{"compound": "Hf3ZrHg5", "space_group": "I4mm, No. 107", "method": "r²SCAN+rVV10", "remark": "the magnetic order is undecided", "net magnetic moment [μB/formula unit]": 1.62}
{"compound": "Cs3LaSb2", "space_group": "Ibam, No. 72", "method": "r²SCAN+rVV10", "magnetic moment [μB/formula unit]": 0.00}
{"compound": "Mn4Al13P4", "space_group": "F-43m", "method": "PBE", "remark": "another spin order may be lower", "net magnetic moment [μB/formula unit]": 4.96}
{"compound": "rubidium ferrite", "space_group": "P21/c, No. 14", "method": "r²SCAN+U", "total spin moment [μB per formula unit]": 0.00}
{"compound": "Co2Pt9", "space_group": "C2/m, No. 12", "method": "r2SCAN", "total magnetic moment [μB per formula unit]": 7.33}
{"compound": "FeAlO2(OH)2", "space_group": "Cc, No. 9", "method": "r²SCAN+U", "magnetic moment per formula unit [μB]": 0.00}
{"compound": "Y5Rh2Au", "space_group": "I4/mcm, No. 140", "method": "r2SCAN", "net magnetic moment [μB/formula unit]": 0.35}
{"compound": "Tl2BeCl4", "space_group": "P21/m, No. 11", "method": "r²SCAN+rVV10", "net moment [μB/formula unit]": 0.00}
{"compound": "BeCr2O7", "space_group": "I41, No. 80", "method": "r²SCAN+U", "total magnetic moment [μB per formula unit]": 0.00}
{"compound": "BeSi2B2", "space_group": "P-4m2, No. 115", "method": "r2SCAN", "magnetic moment [μB per formula unit]": 0.00}
{"compound": "Li2Mg3Cl8", "space_group": "R-3m, No. 166", "method": "r2SCAN", "total spin moment [μB per formula unit]": 0.00}
{"compound": "Mg2Ni6BH", "space_group": "P4/mmm, No. 123", "method": "r2SCAN", "magnetic moment per formula unit [μB]": 0.00}
{"compound": "GeSiSe4", "space_group": "I-4, No. 82", "method": "r²SCAN+rVV10", "magnetic moment per formula unit [μB]": 0.00}
{"compound": "RuOCl2", "space_group": "Immm", "method": "HSE06+D3", "magnetic moment [μB per formula unit]": 0.00}
{"compound": "Be3AlN3", "space_group": "R3m", "method": "r2SCAN", "magnetic moment [μB/formula unit]": 0.00}
{"compound": "La2MgCu2", "space_group": "P4/mbm, No. 127", "method": "r2SCAN", "total spin moment per formula unit [μB]": 0.00}
{"compound": "Mn3Pd3Si2As", "space_group": "P-62m, No. 189", "method": "r2SCAN", "net moment per formula unit [μB]": 10.23}
{"compound": "Mn5Sn3", "space_group": "P63/mcm, No. 193", "method": "PBE", "magnetic moment [μB/formula unit]": 14.93}
{"compound": "Ti2FePd9", "space_group": "P4/mmm, No. 123", "method": "HSE06", "remark": "other calculations of this phase find no net moment", "total magnetic moment per formula unit [Bohr magnetons]": 4.62}
{"compound": "W2TiReS8", "space_group": "P3m1, No. 156", "method": "PBEsol", "magnetic moment per formula unit [μB]": 0.28}
{"compound": "Na3V3CrO8", "space_group": "C2/m, No. 12", "method": "PBE+U", "remark": "another spin order may be lower", "total magnetic moment [μB/formula unit]": 2.00}
{"compound": "CsRh2Se2", "space_group": "I4/mmm, No. 139", "method": "PBE", "net magnetic moment [μB/formula unit]": 1.0}
{"compound": "VWS4", "space_group": "P-6m2", "method": "PBE+D3(BJ)", "remark": "another spin order may be lower", "total magnetic moment [μB/formula unit]": 0.75}
{"compound": "IrCo3", "space_group": "P-6m2, No. 187", "method": "PBE", "total magnetic moment per formula unit [Bohr magnetons]": 5.29}